Simulation summary

[HSE06 + spin-orbit coupling] yttrium oxyorthogermanate (P2_1/c), p-type transport: Seebeck coefficient (1e+18 cm⁻³ doping, 900 K) = 787 μV K⁻¹, Seebeck coefficient (1e+19 cm⁻³ doping, 900 K) = 588 μV K⁻¹, Seebeck coefficient (1e+20 cm⁻³ doping, 900 K) = 390 μV K⁻¹, Seebeck coefficient (1e+21 cm⁻³ doping, 900 K) = 190 μV K⁻¹
[HSE06 hybrid DFT] Nb2Sn3S3Se7 (P3m1) (remark: doubtful: it includes the strain energy of another functional's geometry): heat of formation = -0.57 eV per atom
[r2SCAN+rVV10 and r2SCAN] CdSb2 (Pna2_1): frequency of the strongest Raman-active phonon = 163 cm-1, percent area of the most intense Raman band = 29, scattering efficiency of the strongest Raman line = 5300 ×10⁻⁹ per cm per sr, Raman efficiency summed over all modes = 18000 ×10⁻⁹ per cm per sr, Tr(ε∞)/3 = 12.05
[r2SCAN+U] Sr2Pb2Cu2RuO8Cl (P4/mmm): E_above_hull = 20 meV/atom, ρ_calc = 7.07 g cm⁻³, formation enthalpy with spin-orbit coupling = -1.671 eV per atom
[r2SCAN with HSE06 band edges] Pb3GeO5 (P2_1), substitutional Bi on the Pb site (BiPb), lattice site 2a (0.48 0.25 0.05), growth environment most favourable for its incorporation: formation energy (EF = Eg/2) = -0.07 eV
[r2SCAN meta-GGA] Na4GaCl5 (C2/m): mean atomic volume = 23.2 Å³ per atom
[DFT (PBEsol)] K4SSe (P4/mmm): lowest Γ-point phonon frequency excluding acoustic modes (imaginary reported as negative) = 76.07 cm-1, mean high-frequency relative permittivity = 3.270, orientationally averaged refractive index in the long-wavelength limit = 1.808, extraordinary minus ordinary refractive index = 0.000
[r2SCAN+rVV10 with HSE06 band edges] Cd2Ge2As3P (C2), vacant Cd site (VCd) (remark: further charges may be stable): (0/2-) CTL above the VBM = 0.08 eV, (0/2-) CTL below the CBM = 0.74 eV
[DFT (PBEsol)] NaK2AgO2 (I4/mmm): lowest Γ-point phonon frequency excluding acoustic modes (imaginary reported as negative) = 79.76 cm-1, mean high-frequency relative permittivity = 3.579, orientationally averaged refractive index in the long-wavelength limit = 1.892
[PBEsol, with the gap widened to HSE06's] ZB indium monophosphide: ion-clamped dielectric constant (Eg increased to the HSE06 value) = 9.1, static relative permittivity εr with the bandgap opened to match HSE06 = 11.8
[r2SCAN meta-GGA] GdCuSi (P63/mmc), -4.5% biaxial strain in the (10-10) plane: density of electronic states g(E) within roughly 0.2 eV on either side of the Fermi level = 0.288 states/eV per atom, spin polarization ratio near the Fermi energy = 51.61 %, highest spin moment of any atom = 6.824 μB
[r2SCAN + spin-orbit coupling] ThAu2Si2 (I4/mmm) (remark: The undoped crystal's own electrons and holes change the coefficient by 10 μV/K or more up to 10²¹ per cm³ at 300 K, up to 10²¹ at 600 K and up to 10²¹ at 900 K, and the second set's often at heavier doping and lower temperature too. Those values, of which some even have their sign reversed, hang on the overlap, and on giving electrons and holes the same relaxation time. r2SCAN can close a real gap): Seebeck coefficient along a at zero doping and T = 300 K = 4 μV K⁻¹, Seebeck coefficient along a at zero doping and T = 600 K = 4 μV K⁻¹, Seebeck coefficient along a at zero doping and T = 900 K = 4 μV K⁻¹, Seebeck coefficient Sc of the undoped material at 300 K = 4 μV K⁻¹, Seebeck coefficient Sc of the undoped material at 600 K = 4 μV K⁻¹, Seebeck coefficient Sc of the undoped material at 900 K = 0 μV K⁻¹
[r2SCAN meta-GGA] NaGeSbO5 (C2/c), for T = 600 K: third-order force as a percentage of the second-order force for classical thermal displacements = 21, percentage contribution of four-phonon processes to the scattering of heat-carrying phonons = 32, coherences' conductivity κC as a percentage of total lattice thermal conductivity = 32
[r2SCAN+U+rVV10] MnAu2Br6 (C2/c): average Bader charge of Mn = 1.36 e, average Bader charge of Au = 0.39 e, average Bader charge of Br = -0.36 e
[r2SCAN meta-GGA] WPt2Cu (Pmmm): lowest Γ-point phonon frequency excluding acoustic modes (imaginary reported as negative) = 97.11 cm-1
[r2SCAN meta-GGA] NiCu3In2 (P-3m1), +2.4% (10-10) biaxial strain: lowest Γ-point phonon frequency excluding acoustic modes (imaginary reported as negative) = 72.76 cm-1